First-principles data

Fe3Sn on ZnO(0001) was studied in r2SCAN with HSE06 band edges (remark: this method failed its lab check), where its p-type barrier height equals 2.54 eV.